DFT results

Within HSE06 with spin–orbit coupling, n-type carriers in InGeS3 (C2/m) is found to have a Seebeck coefficient at 300 K (doping 1e+18 per cm³) of -436 μV/K, a Seebeck coefficient at 300 K (doping 1e+19 per cm³) of -245 μV/K, a Seebeck coefficient at 300 K (doping 1e+20 per cm³) of -102 μV/K and a Seebeck coefficient at 300 K (doping 1e+21 per cm³) of -17 μV/K.

Within HSE06 with spin–orbit coupling, holes in the valence band of weberite (Na2MgAlF7) (remark: The holes are so heavy that they may hop rather than move in bands, which the calculation assumes) is found to have a Seebeck coefficient at 300 K (doping 1e+18 per cm³) of 778 μV/K, a Seebeck coefficient at 300 K (doping 1e+19 per cm³) of 580 μV/K, a Seebeck coefficient at 300 K (doping 1e+20 per cm³) of 382 μV/K and a Seebeck coefficient at 300 K (doping 1e+21 per cm³) of 188 μV/K.

Holes in the valence band of CsSb(PO4)2 (P-3) was studied in HSE06 with spin–orbit coupling, where its Seebeck coefficient at 300 K (doping 1e+18 per cm³) equals 734 μV/K, its Seebeck coefficient at 300 K (doping 1e+19 per cm³) equals 536 μV/K, its Seebeck coefficient at 300 K (doping 1e+20 per cm³) equals 342 μV/K and its Seebeck coefficient at 300 K (doping 1e+21 per cm³) equals 166 μV/K.

Within r2SCAN with spin–orbit coupling, holes in LiNbO3-type ZnGeO3 (R3c) is found to have a Seebeck coefficient at 300 K (doping 1e+18 per cm³) of 723 μV/K, a Seebeck coefficient at 300 K (doping 1e+19 per cm³) of 525 μV/K, a Seebeck coefficient at 300 K (doping 1e+20 per cm³) of 328 μV/K and a Seebeck coefficient at 300 K (doping 1e+21 per cm³) of 141 μV/K.

Within r2SCAN with spin–orbit coupling, electrons in Si2ON2 (Cmc21) is found to have a Seebeck coefficient at 300 K (doping 1e+18 per cm³) of -394 μV/K, a Seebeck coefficient at 300 K (doping 1e+19 per cm³) of -205 μV/K and a Seebeck coefficient at 300 K (doping 1e+20 per cm³) of -64 μV/K.

Within HSE06 with spin–orbit coupling, holes in HgGeS (Pmmn) is found to have a Seebeck coefficient at 300 K (doping 1e+18 per cm³) of -3 μV/K, a Seebeck coefficient at 300 K (doping 1e+19 per cm³) of -3 μV/K, a Seebeck coefficient at 300 K (doping 1e+20 per cm³) of 4 μV/K and a Seebeck coefficient at 300 K (doping 1e+21 per cm³) of 15 μV/K.

N-type carriers in α-P3N5 (C2/c) was studied in r2SCAN with spin–orbit coupling, where its Seebeck coefficient at 300 K (doping 1e+18 per cm³) equals -612 μV/K, its Seebeck coefficient at 300 K (doping 1e+19 per cm³) equals -415 μV/K and its Seebeck coefficient at 300 K (doping 1e+20 per cm³) equals -223 μV/K.

Holes in K2PtAs2 (Cmcm) was studied in r2SCAN with spin–orbit coupling (remark: The undoped crystal's own electrons and holes change the coefficient by 10 μV/K or more up to 10¹⁸ per cm³ at 300 K, up to 10²⁰ at 600 K and up to 10²⁰ at 900 K, and the second set's often at heavier doping and lower temperature too. Those values hang on the gap, and on giving electrons and holes the same relaxation time. r2SCAN usually makes a gap too narrow. HSE06 gives these bands a gap of 0.86 eV), where its Seebeck coefficient at 300 K (doping 1e+18 per cm³) equals 563 μV/K, its Seebeck coefficient at 300 K (doping 1e+19 per cm³) equals 423 μV/K, its Seebeck coefficient at 300 K (doping 1e+20 per cm³) equals 226 μV/K and its Seebeck coefficient at 300 K (doping 1e+21 per cm³) equals 29 μV/K.

Holes in the valence band of RbPO3 (P21/c) was studied in r2SCAN with spin–orbit coupling (remark: The holes are so heavy that they may hop rather than move in bands, which the calculation assumes), where its Seebeck coefficient at 300 K (doping 1e+18 per cm³) equals 756 μV/K, its Seebeck coefficient at 300 K (doping 1e+19 per cm³) equals 558 μV/K, its Seebeck coefficient at 300 K (doping 1e+20 per cm³) equals 360 μV/K and its Seebeck coefficient at 300 K (doping 1e+21 per cm³) equals 165 μV/K.

N-type carriers in Sr4P2Te (Fd-3m) was studied in r2SCAN with spin–orbit coupling, where its Seebeck coefficient at 300 K (doping 1e+18 per cm³) equals -401 μV/K, its Seebeck coefficient at 300 K (doping 1e+19 per cm³) equals -211 μV/K, its Seebeck coefficient at 300 K (doping 1e+20 per cm³) equals -71 μV/K and its Seebeck coefficient at 300 K (doping 1e+21 per cm³) equals -19 μV/K.

Holes in TiSiO4 (F-43m) was studied in r2SCAN with spin–orbit coupling, where its Seebeck coefficient at 300 K (doping 1e+18 per cm³) equals 762 μV/K, its Seebeck coefficient at 300 K (doping 1e+19 per cm³) equals 564 μV/K, its Seebeck coefficient at 300 K (doping 1e+20 per cm³) equals 365 μV/K and its Seebeck coefficient at 300 K (doping 1e+21 per cm³) equals 168 μV/K.

Within r2SCAN with spin–orbit coupling, electrons in defect chalcopyrite ZnGa2S4 (I-4) is found to have a Seebeck coefficient at 300 K (doping 1e+18 per cm³) of -316 μV/K, a Seebeck coefficient at 300 K (doping 1e+19 per cm³) of -138 μV/K and a Seebeck coefficient at 300 K (doping 1e+20 per cm³) of -38 μV/K.

Within r2SCAN with spin–orbit coupling, holes in the valence band of 57R-SiC (R3m) is found to have a Seebeck coefficient at 300 K (doping 1e+18 per cm³) of 617 μV/K, a Seebeck coefficient at 300 K (doping 1e+19 per cm³) of 420 μV/K, a Seebeck coefficient at 300 K (doping 1e+20 per cm³) of 228 μV/K and a Seebeck coefficient at 300 K (doping 1e+21 per cm³) of 72 μV/K.

Within r2SCAN with spin–orbit coupling, n-type carriers in rock-salt RbI (Fm-3m) is found to have a Seebeck coefficient at 300 K (doping 1e+18 per cm³) of -355 μV/K, a Seebeck coefficient at 300 K (doping 1e+19 per cm³) of -170 μV/K and a Seebeck coefficient at 300 K (doping 1e+20 per cm³) of -49 μV/K.

Within r2SCAN with spin–orbit coupling, holes in the valence band of beta-quartz-type AlPO4 (remark: The holes are so heavy that they may hop rather than move in bands, which the calculation assumes) is found to have a Seebeck coefficient at 300 K (doping 1e+18 per cm³) of 799 μV/K, a Seebeck coefficient at 300 K (doping 1e+19 per cm³) of 601 μV/K, a Seebeck coefficient at 300 K (doping 1e+20 per cm³) of 403 μV/K and a Seebeck coefficient at 300 K (doping 1e+21 per cm³) of 208 μV/K.

Within HSE06 with spin–orbit coupling, holes in the valence band of Sr3Sn2O7 (I4/mmm) is found to have a Seebeck coefficient at 300 K (doping 1e+18 per cm³) of 618 μV/K, a Seebeck coefficient at 300 K (doping 1e+19 per cm³) of 420 μV/K, a Seebeck coefficient at 300 K (doping 1e+20 per cm³) of 227 μV/K and a Seebeck coefficient at 300 K (doping 1e+21 per cm³) of 81 μV/K.

Within r2SCAN with spin–orbit coupling, n-type carriers in AgIn3P2Se2 (P-4m2) (remark: The undoped crystal's own electrons and holes change the coefficient by 10 μV/K or more up to 10¹⁸ per cm³ at 900 K, and the second set's often at heavier doping and lower temperature too. Those values hang on the gap, and on giving electrons and holes the same relaxation time. r2SCAN usually makes a gap too narrow. HSE06 gives these bands a gap of 0.92 eV) is found to have a Seebeck coefficient at 300 K (doping 1e+18 per cm³) of -168 μV/K and a Seebeck coefficient at 300 K (doping 1e+19 per cm³) of -55 μV/K.

Within HSE06 with spin–orbit coupling, holes in the valence band of Sb2SeS2 (C2/m) is found to have a Seebeck coefficient at 300 K (doping 1e+18 per cm³) of 496 μV/K, a Seebeck coefficient at 300 K (doping 1e+19 per cm³) of 299 μV/K, a Seebeck coefficient at 300 K (doping 1e+20 per cm³) of 116 μV/K and a Seebeck coefficient at 300 K (doping 1e+21 per cm³) of 55 μV/K.

Within r2SCAN with spin–orbit coupling, electrons in CuAlGeTe4 (I-4) (remark: The undoped crystal's own electrons and holes change the coefficient by 10 μV/K or more up to 10¹⁸ per cm³ at 300 K, up to 10¹⁹ at 600 K and up to 10²⁰ at 900 K, and the second set's often at heavier doping and lower temperature too. Those values, of which some even have their sign reversed, hang on the gap, and on giving electrons and holes the same relaxation time. r2SCAN usually makes a gap too narrow. HSE06 gives these bands a gap of 0.56 eV) is found to have a Seebeck coefficient at 300 K (doping 1e+18 per cm³) of -317 μV/K, a Seebeck coefficient at 300 K (doping 1e+19 per cm³) of -195 μV/K, a Seebeck coefficient at 300 K (doping 1e+20 per cm³) of -62 μV/K and a Seebeck coefficient at 300 K (doping 1e+21 per cm³) of -37 μV/K.

Electrons in C12H18BaN8O10 (C2) was studied in r2SCAN with spin–orbit coupling (remark: The electrons are so heavy that they may hop rather than move in bands, which the calculation assumes), where its Seebeck coefficient at 300 K (doping 1e+18 per cm³) equals -723 μV/K, its Seebeck coefficient at 300 K (doping 1e+19 per cm³) equals -524 μV/K, its Seebeck coefficient at 300 K (doping 1e+20 per cm³) equals -326 μV/K and its Seebeck coefficient at 300 K (doping 1e+21 per cm³) equals -133 μV/K.

Within r2SCAN with spin–orbit coupling, electrons in SrZr2F10 (C2/c) is found to have a Seebeck coefficient at 300 K (doping 1e+18 per cm³) of -677 μV/K, a Seebeck coefficient at 300 K (doping 1e+19 per cm³) of -479 μV/K, a Seebeck coefficient at 300 K (doping 1e+20 per cm³) of -281 μV/K and a Seebeck coefficient at 300 K (doping 1e+21 per cm³) of -92 μV/K.

Electrons in MgAs2 (I4122) was studied in HSE06 with spin–orbit coupling, where its Seebeck coefficient at 300 K (doping 1e+18 per cm³) equals -266 μV/K, its Seebeck coefficient at 300 K (doping 1e+19 per cm³) equals -103 μV/K and its Seebeck coefficient at 300 K (doping 1e+20 per cm³) equals -61 μV/K.

Within r2SCAN with spin–orbit coupling, n-type carriers in Cu2Sb (P4/nmm) (remark: The undoped crystal's own electrons and holes change the coefficient by 10 μV/K or more up to 10²¹ per cm³ at 300 K, up to 10²¹ at 600 K and up to 10²¹ at 900 K, and the second set's often at heavier doping and lower temperature too. Those values, of which some even have their sign reversed, hang on the overlap, and on giving electrons and holes the same relaxation time. r2SCAN can close a real gap) is found to have a Seebeck coefficient at 300 K (doping 1e+18 per cm³) of 2 μV/K, a Seebeck coefficient at 300 K (doping 1e+19 per cm³) of 2 μV/K, a Seebeck coefficient at 300 K (doping 1e+20 per cm³) of 2 μV/K and a Seebeck coefficient at 300 K (doping 1e+21 per cm³) of 2 μV/K.

Holes in TcO3F (P21/c) was studied in r2SCAN with spin–orbit coupling (remark: The holes are so heavy that they may hop rather than move in bands, which the calculation assumes), where its Seebeck coefficient at 300 K (doping 1e+18 per cm³) equals 761 μV/K, its Seebeck coefficient at 300 K (doping 1e+19 per cm³) equals 563 μV/K, its Seebeck coefficient at 300 K (doping 1e+20 per cm³) equals 366 μV/K and its Seebeck coefficient at 300 K (doping 1e+21 per cm³) equals 178 μV/K.